First-principles data

compound, symmetry, functional, result
TmEuNi₈B₂, P6/mmm, PBE+U, volume of the conventional unit cell 150.2 Å³; number of atoms in the cell 12
LaYAu2Si2, P-3m1, DFT (r2SCAN), unit cell volume (6 atoms) 131.8 Å³
SrZn2, I41/amd, DFT (r2SCAN), unit-cell volume (Z = 4) 303.7 Å³
V₃Re₄Si, R3̄m, DFT (r2SCAN), "volume of the unit cell (hexagonal axes, 24 atoms) 325.9 Å³"
Mn2AuAl, Pmmm, DFT (PBEsol), unit cell volume (Z = 1) 56.25 Å³
Cs₂SnCl₄Br₂, C2/m, DFT (r2SCAN), conventional cell volume (Z = 2) 602.8 Å³
D022 titanium trialuminide, -, DFT (PBEsol), cell volume V (8 atoms) 124.6 Å³; volume per atom 15.57 Å³
Lu₃Sc₂N₅, R3̄m, DFT (PBE), conventional cell volume (hexagonal axes) 380.0 Å³; number of formula units Z 3
SrSb₂O₄, C2/m, rVV10, cell volume V (Z = 4) 514.3 Å³
Ga₂SbF, R3̄m, DFT (PBE), unit cell volume (hexagonal axes) 230.4 Å³; number of atoms in the cell 12
RuIr3, Pm-3m, r2SCAN+SOC, volume of the conventional unit cell (4 atoms) 56.14 Å³
Li2Tl3Br5, Immm, r2SCAN+rVV10, cell volume V (Z = 2) 555.8 Å³
In₃GaSe₄, I4̄2m, DFT (r2SCAN), cell volume (16 atoms) 435.7 Å³
Zr₂VAl₃, Cmcm, DFT (r2SCAN), cell volume V (24 atoms) 429.4 Å³; volume per atom 17.89 Å³
BiZn₂Mn₂GaTe₄, Imm2, r2SCAN+rVV10, unit cell volume 598.4 Å³; number of atoms in the cell 20
Ba4Mg3AsO, I4/mcm, r2SCAN+rVV10, unit cell volume (Z = 4) 1223 Å³